DFT results

BCLi (P6_3/mmc)
functional: r2SCAN shifted to the HSE06 gap
no(589 nm): 5.47
refractive index along the c axis at 589 nm: 3.94

C18H26K2N2O4S4 (P-1)
functional: r2SCAN+rVV10 shifted to the HSE06 gap
n(589 nm) at 51° from the b axis: 1.77
n (λ = 589 nm, E at 31° to c): 1.80
589 nm refractive index along an indicatrix axis inclined at 28° to a: 1.94

potassium copper niobium sulfide (K3Cu3Nb2S8) (C2/c)
functional: r2SCAN+rVV10 shifted to the HSE06 gap
refractive index at 589 nm approximately along c*: 2.31
589 nm refractive index along an indicatrix axis inclined at 8° to a: 2.48
refractive index along the b axis at 589 nm: 2.60

barium strontium zirconium oxide (BaSrZr2O6) (Cmmm)
functional: r2SCAN shifted to the HSE06 gap
refractive index along the a axis at 589 nm: 2.05
refractive index along the b axis at 589 nm: 2.04
refractive index along the c axis at 589 nm: 2.05

ScAl2CON (R-3m)
functional: r2SCAN shifted to the HSE06 gap
no(589 nm): 2.67
refractive index along the c axis at 589 nm: 2.61

sodium silver arsenide (Na5AgAs2) (P6_3/mmc)
functional: r2SCAN+rVV10 shifted to the HSE06 gap
no(589 nm): 2.77
refractive index along the c axis at 589 nm: 4.73

C10H10O12Zn2 (P2_1/c)
functional: r2SCAN+rVV10 shifted to the HSE06 gap
n (λ = 589 nm, E at 24° to c): 1.58
589 nm refractive index along an indicatrix axis inclined at 50° to a: 1.78
refractive index along the b axis at 589 nm: 1.82

thallium lead iodide (Tl2PbI4) (C2/m)
functional: r2SCAN+rVV10 shifted to the HSE06 gap
589 nm refractive index along an indicatrix axis inclined at 6° to a: 2.67
refractive index along the b axis at 589 nm: 2.76
refractive index at 589 nm approximately along c*: 2.79

bismuth titanium oxide (Bi2Ti2O7) (C2/m)
functional: r2SCAN shifted to the HSE06 gap + SOC
refractive index along the b axis at 589 nm: 2.32
589 nm refractive index along an indicatrix axis inclined at 38° to a: 2.34
n (λ = 589 nm, E at 31° to c): 2.39

copper cadmium zinc fluoride (CuCdZnF6) (P-31c)
functional: r2SCAN shifted to the HSE06 gap
no(589 nm): 1.52
refractive index along the c axis at 589 nm: 1.50

potassium uranium oxide (K5UO6) (C2/m)
functional: r2SCAN shifted to the HSE06 gap
refractive index along the b axis at 589 nm: 1.81
589 nm refractive index along an indicatrix axis inclined at 4° to a: 1.82
refractive index at 589 nm approximately along c*: 2.32

K3HSe2O8 (C2/c)
functional: r2SCAN shifted to the HSE06 gap
RI at 589 nm (almost normal to the bc plane): 1.59
n (λ = 589 nm, E at 4° to c): 1.63
refractive index along the b axis at 589 nm: 1.65

BBiGa2O6 (C2/c)
functional: r2SCAN shifted to the HSE06 gap + SOC
RI at 589 nm (almost normal to the bc plane): 2.03
refractive index along the b axis at 589 nm: 2.09
n (λ = 589 nm, E at 3° to c): 2.13

Ca3PbPo4 (Pmmm)
functional: r2SCAN shifted to the HSE06 gap + SOC
refractive index along the a axis at 589 nm: 3.30
refractive index along the b axis at 589 nm: 1.86
refractive index along the c axis at 589 nm: 3.92

CsRbMoS4 (P21/m)
functional: r2SCAN+rVV10 shifted to the HSE06 gap
n (λ = 589 nm, E at 3° to c): 2.46
RI at 589 nm (almost normal to the bc plane): 2.54
refractive index along the b axis at 589 nm: 2.56

CaAt2 (P-3m1)
functional: r2SCAN+rVV10 shifted to the HSE06 gap
no(589 nm): 2.20
refractive index along the c axis at 589 nm: 2.19

barium magnesium cadmium arsenide (BaMgCdAs2) (P3m1)
functional: r2SCAN+rVV10 shifted to the HSE06 gap
no(589 nm): 3.60
refractive index along the c axis at 589 nm: 3.65

Na3Tl3CoBr8 (R-3m)
functional: r2SCAN+U+rVV10 shifted to the HSE06 gap
no(589 nm): 1.93
refractive index along the c axis at 589 nm: 2.05

FO3SeY (P2_1/c)
functional: r2SCAN shifted to the HSE06 gap
n (λ = 589 nm, E at 22° to c): 1.79
refractive index along the b axis at 589 nm: 1.87
589 nm refractive index along an indicatrix axis inclined at 13° to a: 1.95

barium magnesium osmium hydride (BaMg2OsH8) (P4_2/mmc)
functional: r2SCAN shifted to the HSE06 gap
no(589 nm): 2.08
refractive index along the c axis at 589 nm: 2.13

Mg14MnVO16 (P4/mmm)
functional: r2SCAN+U shifted to the HSE06 gap
no(589 nm): 1.77
refractive index along the c axis at 589 nm: 1.79

Rb3AgS2 (R-3c)
functional: r2SCAN+rVV10 shifted to the HSE06 gap
no(589 nm): 1.87
refractive index along the c axis at 589 nm: 2.09

strontium lead bromide (SrPb2Br6) (C2/m)
functional: r2SCAN+rVV10 shifted to the HSE06 gap
589 nm refractive index along an indicatrix axis inclined at 44° to a: 2.11
n (λ = 589 nm, E at 42° to c): 2.15
refractive index along the b axis at 589 nm: 2.16

MgTeO3 (Pnma)
functional: r2SCAN shifted to the HSE06 gap
refractive index along the a axis at 589 nm: 2.02
refractive index along the b axis at 589 nm: 2.21
refractive index along the c axis at 589 nm: 2.18